First-principles data

formula; symmetry; functional; result
intermetallic Sr2MgZn; Cmmm; HSE; "unit-cell volume 270.5 Å³; number of formula units Z 2; volume per atom 33.82 Å³"
intermetallic Ni2Bi; Fd-3m; optB88-vdW; volume of the unit cell (Z = 8) 383.3 Å³
MgAl2B6 (magnesium aluminum boride); P6/mmm; DFT-LDA; conventional cell volume (9 atoms) 76.28 Å³
intermetallic Mg2NbPb; C2/m; r²SCAN; "conventional cell volume 162.9 Å³; number of formula units Z 2"
MgCdZn2Se3S; Cm; GGA-PBEsol; "unit-cell volume (16 atoms) 380.9 Å³; volume per atom 23.81 Å³"
intermetallic LiIr4Al3; I4/mmm; r²SCAN; unit-cell volume (Z = 2) 208.2 Å³
NaBaAgSiO4; P2_13; r²SCAN; "volume of the unit cell (Z = 4) 501.8 Å³; volume per atom 15.68 Å³"
Ta2W3N5 (tantalum tungsten nitride); Amm2; r²SCAN; "unit cell volume 209.4 Å³; number of atoms in the cell 20; volume per atom 10.47 Å³"
Y4Au3ZnPb4; P-43m; r²SCAN; "unit-cell volume (Z = 1) 312.0 Å³; volume per atom 26.00 Å³"
ScTi2GaN; P4/mmm; r²SCAN; "cell volume V 73.40 Å³; number of atoms in the cell 5; volume per atom 14.68 Å³"
intermetallic Ti2Rh3; Immm; PET-MAD-S 1.6 (machine-learned potential); "unit cell volume (Z = 2) 147.0 Å³; volume per atom 14.70 Å³"
AlIn2Se2O2; C2/m; HSE; "unit cell volume 249.2 Å³; number of formula units Z 2"
Sn2S5; C2/m; PET-MAD-S 1.6 (machine-learned potential); "unit cell volume (Z = 2) 393.8 Å³; volume per atom 28.13 Å³"
Ba2InO3Br; P4/nmm; r²SCAN; "volume of the conventional unit cell (14 atoms) 283.4 Å³; volume per atom 20.24 Å³"
Zr2O; Pnnm; r²SCAN; "volume of the conventional unit cell (6 atoms) 95.28 Å³; volume per atom 15.88 Å³"
Ga4TiO8 (gallium titanium oxide); C2/m; HSEsol; "cell volume V 283.4 Å³; number of atoms in the cell 26; volume per atom 10.90 Å³"
HfTiNi2Ge4; P4mm; r²SCAN; "volume of the conventional unit cell 121.1 Å³; number of atoms in the cell 8"
Cs2LiLuCl6 (cesium lithium lutetium chloride); R-3m; DFT-LDA; "unit cell volume (hexagonal axes) 1555 Å³; number of atoms in the cell 60"
ordered AlAs0.8Sb0.2; I-4m2; GGA-PBEsol; unit cell volume (20 atoms) 482.4 Å³
Ag2TeBr4I2; I4/m; HSE; volume of the conventional unit cell (18 atoms) 668.3 Å³
In2GaSb3 (indium gallium antimonide); Imm2; PET-OMat-S (machine-learned potential); "unit-cell volume 411.1 Å³; number of atoms in the cell 12; volume per atom 34.26 Å³"
MoCu3S4; Imm2; GGA-PBEsol; volume of the unit cell (Z = 4) 593.4 Å³
Pb2FeWO6 (lead iron tungsten oxide); Fm-3m; r²SCAN; "unit-cell volume 508.7 Å³; number of atoms in the cell 40"
HfSnPtS6 (hafnium tin platinum sulfide); Cm; r2SCAN+D3(BJ); "conventional cell volume 384.0 Å³; number of formula units Z 2"
Cr2S2IBr; Pmm2; r2SCAN+rVV10; "unit-cell volume 143.5 Å³; number of formula units Z 1"
BaSrICl3; R3m; PET-OMat-S (machine-learned potential); "cell volume (hexagonal axes) 658.3 Å³; number of formula units Z 3"
cesium trifluorozincate; Pm-3m; r²SCAN; unit cell volume (5 atoms) 75.00 Å³
Li2SbNbO6; P4/m; SevenNet-l3i5 (machine-learned potential); "volume of the unit cell 116.5 Å³; number of formula units Z 1"
Hf3Ga; Cmcm; r²SCAN; "unit cell volume 328.0 Å³; number of atoms in the cell 16"
TlCdRhI6 (thallium cadmium rhodium iodide); P312; rMS-RPBEl; "volume of the conventional unit cell 386.3 Å³; number of atoms in the cell 9; volume per atom 42.92 Å³"
Na3AuCo4O8; Imm2; HSE; "conventional cell volume 322.6 Å³; number of atoms in the cell 32"
wurtzite indium mononitride; P6_3mc; GGA-PBEsol; cell volume (4 atoms) 61.99 Å³